First-principles data

the (001) tetragonal Ni2Au3Zn2Ga surface [No. 123] (slab: large) was studied in DFT-r2SCAN, where its r²SCAN ΔE_ads(O) equals 2.03 eV. Within DFT-r2SCAN, the (10-10) hexagonal PtIn surface [No. 194] (slab: large) is found to have a r²SCAN ΔE_ads(O) of 2.25 eV, an OH adsorption energy using the regularized-restored SCAN (r²SCAN) functional of 0.29 eV and a r2SCAN adsorption energy of O relative to that of OH of 1.96 eV.